Calculated properties

Calculations on hexagonal Zn$_{4}$In$_{2}$O$_{7}$ (P6$_{3}$/mmc) with r2SCAN meta-GGA yield an ω$_{max}$(Γ) without LO-TO splitting of 736 cm^-1, a frequency ω of the phonon with the highest Raman intensity of 509 cm^-1 and a fraction of the total integrated Raman intensity in the strongest peak of 62 %.